Calculated properties

monoclinic Au2 Ba5 Zn5 (C2/m) by r²SCAN -> energy above the ground-state hull 66 meV per atom, cohesive energy (E_coh) 2.38 eV atom⁻¹, D(E_F) 0.65 per eV per atom, bare Sommerfeld coefficient 18.2 mJ/(mol K²), mass density 6.04 g/cm^3, spin-orbit-corrected formation energy per atom -0.351 eV atom⁻¹